Calculated properties

[r2SCAN+U] MnGeF6 (P21/c): B0 = 25 GPa
[r2SCAN+U] FeTa2S6 (P-31m): G = 39 GPa, Young modulus = 98 GPa
[r²SCAN] trigonal La3MgCo8 (P3m1): shortest Co–Co bond length = 2.47 Å, shortest Mg–Co bond length = 2.91 Å, shortest La–Co bond length = 2.95 Å
[HSE06 + SOC] GaN/Al0.875Ga0.125N on GaN(0001) (remark: this method failed a lab check: barrier for holes): VBM of GaN relative to Al0.875Ga0.125N = 0.466 eV